Calculated properties

B27-TiB(001) surface, 4.5 Å film; DFT (r2SCAN) (remark: doubtful: it includes the strain energy of another functional's geometry); surface energy 3.19 J/m²
calcium titanium nitride CaTi2N3 (space group P-3m1, No. 164); phonons alone in PBEsol, at 300 K; mean free path of electrons at 300 K 3.2 nm
barium neodymium indium oxide BaNdInO4 (space group Cmcm, No. 63); DFT (r2SCAN); density 6.85 g/cm³
Ag-Cu-Al compound AgCuAl (space group P3m1, No. 156); DFT-PBEsol; lowest optical phonon at the zone centre (negative if imaginary) 83.14 cm⁻¹; resistivity from phonons at 300 K (in the basal plane) 7.083 μΩ cm; resistivity from phonons at 300 K (along c) 5.953 μΩ cm; electron-phonon coupling constant λ 0.335; electrons' mean free path at 300 K 14.59 nm
Sr-Ga-Al compound SrGaAl (space group P-6m2, No. 187); DFT (r2SCAN); density 3.81 g/cm³; energy above competing phases -7 meV/atom; cohesive energy 3.20 eV/atom; states at Fermi level 0.43 per eV per atom
Rb2SrO4 (space group I-42d, No. 122); DD-r²SCANH with spin-orbit coupling; excess of the least direct gap over the band gap by DD-r2SCANH 0.19 eV
aluminum gallium nitride AlGa2N3 (space group Fmm2, No. 42), 2D sheet, 2 layers; rVV10; surface electron affinity 3.71 eV
Ba9Sr11O20 (space group R-3m); DFT (r2SCAN); shear modulus 47 GPa; Young's modulus 119 GPa
Ti-Rh-Al compound TiRhAl2 (space group P3m1, No. 156); rev-vdW-DF2; density of states within about 0.2 eV of the Fermi level 0.963 states/eV per atom; mean Fermi velocity 2.070 10⁵ m/s
scandium cobalt antimonide ScCoSb (space group Pnma, No. 62); DFT (r2SCAN); calculated band gap 0.00 eV
manganese iron beryllium boride MnFeBeB (space group Pmc21, No. 26); DFT (r2SCAN); density 6.17 g/cm³; energy above competing phases 68 meV/atom; cohesive energy 4.72 eV/atom; states at Fermi level 0.27 per eV per atom
zirconium tin selenide ZrSnSe4, 2D sheet, -1.6% biaxial strain in its plane; DFT (r2SCAN); work function 5.87 eV